Computed values

At the DFT-r2SCAN level, Sc3Zr2Ag intermetallic (P4/mmm) shows an avg. Bader charge (Sc) of 1.17 e, an avg. Bader charge (Zr) of -1.04 e and an avg. Bader charge (Ag) of -1.42 e.
At the r2SCAN+U level, rubidium strontium plutonium iodide (RbSrPu2I8) (P2/m) shows an avg. Bader charge (Rb) of 0.83 e, an avg. Bader charge (Sr) of 1.57 e, an avg. Bader charge (Pu) of 1.67 e and an avg. Bader charge (I) of -0.72 e.